First-principles data

Crystal  Space group  Case  Functional  Remark  Result
TmAuSn  F-43m  electrons  hybrid DFT (HSE06)  -  peak τ-scaled power factor σS²/τ at 300 K 15 ×10¹⁰ W/(m K² s); peak τ-scaled power factor σS²/τ at 600 K 36 ×10¹⁰ W/(m K² s); peak τ-scaled power factor σS²/τ at 900 K 60 ×10¹⁰ W/(m K² s)
tetragonal KNaSmTaO₅  #129  -  hybrid DFT (HSE06)  4f levels left out  calculated energy band gap 5.1 eV